DFT results

formula & symmetry & method & remark & bulk over shear modulus & longitudinal sound speed [km/s] & transverse sound speed [km/s] & mean sound speed [km/s] & Debye temperature [K] & minimum lattice thermal conductivity [W/(m K)] \\
\hline
Zr2CoSi2 & C2/m & DFT (r2SCAN) & metallic, and in good metals electrons carry most of the heat & 1.51 & 6.99 & 4.15 & 4.60 & 543 & 1.3 \\
In₃Ir₂Y₂Zr & Amm2, orthorhombic & DFT (r2SCAN) & metallic, and in good metals electrons carry most of the heat & 2.46 & 4.06 & 2.08 & 2.33 & 248 & 0.58 \\
CoNb₄Ni & P4/mcc, tetragonal & DFT (r2SCAN) & metallic, and in good metals electrons carry most of the heat & 3.41 & 5.72 & 2.63 & 2.96 & 353 & 0.98 \\
As₃Pt₄Sr₂ & I4̄m2, tetragonal & DFT (r2SCAN) & metallic, and in good metals electrons carry most of the heat & 4.66 & 3.68 & 1.50 & 1.70 & 185 & 0.49 \\